cubic trisodium antimonide by SevenNet-l3i5+D3(BJ) (machine-learned potential) → conventional cell volume (Z = 4) 396.3 Å³
In2ScAlO6 (C2/m) by WC → unit-cell volume (20 atoms) 222.0 Å³
TlRbLi2Se2 (P4mm) by MACE-MPA-0 (machine-learned potential) → unit cell volume (6 atoms) 160.0 Å³, volume per atom 26.66 Å³
Pb2SeTe (R-3m) by DFT (PBE) → unit cell volume (hexagonal axes) 782.7 Å³, number of formula units Z 6
Cs2SeN2 (R-3m) by SCAN → unit cell volume (hexagonal axes, Z = 3) 464.0 Å³, volume per atom 30.93 Å³
Co2Zn2SnSi (Amm2) by MACE-MPA-0 (machine-learned potential) → cell volume V 185.0 Å³, number of atoms in the cell 12
La3SbN2 (C2/m) by r2SCAN meta-GGA → volume of the unit cell (24 atoms) 580.6 Å³, volume per atom 24.19 Å³
HfI2Cl (Amm2) by HSE06 hybrid DFT → unit cell volume 707.7 Å³, number of formula units Z 4, volume per atom 44.23 Å³
CaHgF4 (Cmmm) by DFT (PBE) → cell volume V 205.5 Å³, number of atoms in the cell 12
WPd2 (I4/mmm) by r2SCAN meta-GGA → volume of the conventional unit cell 90.39 Å³, number of atoms in the cell 6
YZnSi (I41md) by HSE06 hybrid DFT → cell volume V (Z = 4) 237.5 Å³
ScYO3 (R3c) by SevenNet-0 (machine-learned potential) → unit cell volume (hexagonal axes) 397.8 Å³, number of formula units Z 6
Ga5AlAs6 (R3) by r²SCAN+rVV10 → unit-cell volume (hexagonal axes) 811.6 Å³, number of atoms in the cell 36
Cd8SeTe7 (P-42m) by N12 → volume of the unit cell 541.4 Å³, number of atoms in the cell 16
NbMoGe2 (Imm2) by DFT (PBEsol) → conventional cell volume 133.1 Å³, number of atoms in the cell 8
Cs2NdTbTe4 (P2/c) by r2SCAN meta-GGA → unit cell volume (16 atoms) 656.8 Å³
AlB7N8 (Cmm2) by PET-OMat-S+D3(BJ) (machine-learned potential) → unit cell volume (32 atoms) 296.5 Å³
RhSn11Ge3SbO32 (C2/m) by r2SCAN meta-GGA → unit cell volume 1099 Å³, number of atoms in the cell 96
CaMgTl2Al (I-4m2) by optPBE-vdW → conventional cell volume (Z = 2) 264.6 Å³, volume per atom 26.46 Å³
Li2SnMoO6 (R3) by PET-OMAD-S (machine-learned potential) → volume of the conventional unit cell (hexagonal axes, Z = 3) 311.3 Å³
monoclinic zinc diarsenide by revTPSS → cell volume (Z = 8) 558.2 Å³, volume per atom 23.26 Å³
Ti8Si (C2/m) by DFT (PBEsol) → conventional cell volume 282.4 Å³, number of atoms in the cell 18
Au3CuCl4 (I-42m) by mBEEF → unit cell volume 401.2 Å³, number of atoms in the cell 16, volume per atom 25.07 Å³
CuZnInF6 (R3) by r2SCAN meta-GGA → unit-cell volume (hexagonal axes) 355.6 Å³, number of formula units Z 3